Compound & Space group & Case & Theory & Result \\
\hline
NaTlNpBr6 & P-31c & - & r2SCAN+U & μ0M 0.10 T \\
Be2 Cu1 Ga1 S4 & No. 121 & p-type transport & HSE06 with spin–orbit coupling & S at carrier concentration 1e+18 cm⁻³ and T = 300 K 567 μV/K; S at carrier concentration 1e+19 cm⁻³ and T = 300 K 370 μV/K; S at carrier concentration 1e+20 cm⁻³ and T = 300 K 184 μV/K; S at carrier concentration 1e+21 cm⁻³ and T = 300 K 68 μV/K \\